Crystal	Symmetry	Method	Remark	Result
triclinic CrO₆V₂	P1̄, no. 2	r2SCAN+U	-	electron m* at 4° relative to the c axis 2.4 m_0; electron mass 8° off the a-axis 7.2 m_0
tetragonal GaNSr	P4/nmm, no. 129	r2SCAN meta-GGA	metallic, and in good metals electrons carry most of the heat	electronic thermal conductivity at room temperature from the Wiedemann–Franz law (PBEsol) 26 W/m·K; K/G 3.47; longitudinal sound velocity vL 4.19 km s⁻¹; shear-wave speed cs 1.91 km s⁻¹; average sound velocity 2.15 km s⁻¹; Debye temperature 242 K; minimum lattice thermal conductivity 0.63 W/m·K